{"formula": "BiAu₃Ba", "sg": "C2/m, No. 12", "xc": "r2SCAN+rVV10", "density of states at the Fermi energy [per eV per atom]": 0.30}
{"formula": "LiY4Se5", "sg": "I4/m", "xc": "DFT-r2SCAN", "density of states at the Fermi energy [per eV per atom]": 0.32}
{"formula": "Bi₂CdBa", "sg": "I4/mmm, No. 139", "xc": "r2SCAN+rVV10", "density of states at the Fermi energy [per eV per atom]": 0.16}
{"formula": "GaRhCe", "sg": "Pnma, No. 62", "xc": "DFT-r2SCAN", "density of states at the Fermi energy [per eV per atom]": 1.29}
{"formula": "AuCu₃", "sg": "P6₃/mmc, No. 194", "xc": "DFT-r2SCAN", "density of states at the Fermi energy [per eV per atom]": 0.31}
{"formula": "AuPt", "sg": "R3̄m, No. 166", "xc": "DFT-r2SCAN", "density of states at the Fermi energy [per eV per atom]": 0.82}
{"formula": "PtEuH₆", "sg": "R3̄m, No. 166", "xc": "DFT-r2SCAN", "density of states at the Fermi energy [per eV per atom]": 0.038}
{"formula": "Ni4AlAs3", "sg": "P-6m2", "xc": "DFT-r2SCAN", "density of states at the Fermi energy [per eV per atom]": 0.60}
{"formula": "ZnAu₂Sc₃", "sg": "P3̄m1, No. 164", "xc": "DFT-r2SCAN", "density of states at the Fermi energy [per eV per atom]": 0.61}
{"formula": "Zn2SnSb3", "sg": "Cc", "xc": "r2SCAN+rVV10", "density of states at the Fermi energy [per eV per atom]": 0.39}
{"formula": "Zn₃Mg₆Ba", "sg": "P2₁/m, No. 11", "xc": "DFT-r2SCAN", "density of states at the Fermi energy [per eV per atom]": 0.44}
{"formula": "InZn₄Ca₂Ge₃", "sg": "P4̄m2, No. 115", "xc": "DFT-r2SCAN", "density of states at the Fermi energy [per eV per atom]": 0.20}
{"formula": "IrCo", "sg": "Pmmn, No. 59", "xc": "DFT-r2SCAN", "density of states at the Fermi energy [per eV per atom]": 0.79}
{"formula": "CoY₇S₅", "sg": "Cmcm, No. 63", "xc": "DFT-r2SCAN", "density of states at the Fermi energy [per eV per atom]": 0.40}
{"formula": "GaMnTi₂", "sg": "P4/mmm, No. 123", "xc": "DFT-r2SCAN", "density of states at the Fermi energy [per eV per atom]": 0.29}
{"formula": "ordered W₀.₅Mo₀.₅B", "sg": "Amm2, No. 38", "xc": "DFT-r2SCAN", "density of states at the Fermi energy [per eV per atom]": 0.40}